First-principles data

[DFT-r2SCAN] amorphous Co0.72Hf0.15Al0.07Cr0.06 (remark: a learned potential made the glass): vibrational entropy S_vib at 300 K = 3.81 k_B per atom, phonon zero-point energy = 34.5 meV atom⁻¹
[r²SCAN+rVV10, harmonic, at constant volume] orthorhombic RbSF5 (Pnma): harmonic heat capacity at 298 K by r2SCAN = 142.8 J/(mol K)
[DFT-r2SCAN] cubic PdIrZrMg (F-43m): hull distance = 67 meV atom⁻¹, cohesive energy per atom = 5.43 eV/atom, DOS(E_F) = 0.51 per eV per atom, γ_band = 4.80 mJ/(mol K²), ρ_calc = 10.25 g/cm^3, formation energy E_f calculated with spin–orbit coupling (SOC) = -0.766 eV/atom
[DFT-r2SCAN] monoclinic Cu2Pt3Ti2 (C2/m): hull distance = 73 meV atom⁻¹, cohesive energy per atom = 5.57 eV/atom, DOS(E_F) = 0.49 per eV per atom, γ_band = 7.98 mJ/(mol K²), ρ_calc = 13.35 g/cm^3, formation energy E_f calculated with spin–orbit coupling (SOC) = -0.678 eV/atom
[PBEsol+DMFT] hexagonal Ni2AsSe2 (P63/mmc), 2D sheet, 2-layer-thick film: Sommerfeld coefficient γ = 7.275 mJ/(mol K²)
[r²SCAN, harmonic] rocksalt nickel hydride (NiH), element: H: r2SCAN first phonon gap ω_top/ω_bottom (no gap = 1) = 1.89, r2SCAN zero-point vibrational energy = 81.1 meV atom⁻¹, r²SCAN-calculated S_vib at 298 K = 34.2 J/(mol K), r2SCAN H-projected mean phonon frequency ⟨ω⟩ = 689 cm-1, hydrogen mean force constant ⟨F⟩ calculated with r2SCAN = 29 N/m, square root of the one-axis MSD of hydrogen atoms at 0 K calculated with the r²SCAN functional = 0.1575 Å
[DFT-r2SCAN] Ba12CaAu6 (Im-3): hull distance = 36 meV atom⁻¹, cohesive energy per atom = 2.98 eV/atom, DOS(E_F) = 0.92 per eV per atom, γ_band = 41.0 mJ/(mol K²), ρ_calc = 5.46 g/cm^3, formation energy E_f calculated with spin–orbit coupling (SOC) = -0.507 eV/atom
[PBEsol+DMFT] tetragonal Cu4Pd5 (I4/mmm): Sommerfeld coefficient γ = 10.287 mJ/(mol K²)
[DFT-r2SCAN] monoclinic PdNiSi2 (P21/m): phonon contribution to the entropy (T = 50 K) = 6.0 J/(mol K), phonon contribution to the entropy (T = 100 K) = 26.8 J/(mol K), phonon contribution to the entropy (T = 200 K) = 70.8 J/(mol K), phonon contribution to the entropy (T = 298 K) = 104.0 J/(mol K), phonon contribution to the entropy (T = 600 K) = 169.6 J/(mol K), phonon contribution to the entropy (T = 1000 K) = 219.6 J/(mol K)
[DFT-r2SCAN] Y3Ni2Al7 (R-3m): hull distance = 17 meV atom⁻¹, cohesive energy per atom = 4.52 eV/atom, DOS(E_F) = 0.45 per eV per atom, γ_band = 12.7 mJ/(mol K²), ρ_calc = 4.42 g/cm^3
[DFT-r2SCAN] trigonal IrAlPdO6 (P-31c): hull distance = 84 meV atom⁻¹, cohesive energy per atom = 4.86 eV/atom, DOS(E_F) = 0.32 per eV per atom, γ_band = 6.84 mJ/(mol K²), ρ_calc = 7.80 g/cm^3, formation energy E_f calculated with spin–orbit coupling (SOC) = -1.334 eV/atom
[PBEsol+DMFT] YZr2Ni2 (I4/mmm), on the lattice of YTa2Ni2: Sommerfeld coefficient γ = 18.365 mJ/(mol K²)
[DFT-r2SCAN] orthorhombic Ru2NiTa3 (Cmmm): hull distance = 88 meV atom⁻¹, cohesive energy per atom = 7.15 eV/atom, DOS(E_F) = 0.54 per eV per atom, γ_band = 7.68 mJ/(mol K²), ρ_calc = 14.6 g/cm^3, formation energy E_f calculated with spin–orbit coupling (SOC) = -0.305 eV/atom
[PBEsol+DMFT] rhombohedral CoMn (R-3m) (remark: not the ground state): Sommerfeld coefficient γ = 15.544 mJ/(mol K²)
[DFT-r2SCAN] TiV8Mo3 (P3m1): hull distance = 74 meV atom⁻¹, cohesive energy per atom = 4.92 eV/atom, DOS(E_F) = 0.56 per eV per atom, γ_band = 15.8 mJ/(mol K²), ρ_calc = 7.22 g/cm^3
[DFT-r2SCAN] orthorhombic Zn2Sr (Imma): hull distance = 0.0 meV atom⁻¹, cohesive energy per atom = 1.83 eV/atom, DOS(E_F) = 0.52 per eV per atom, γ_band = 3.69 mJ/(mol K²), ρ_calc = 5.18 g/cm^3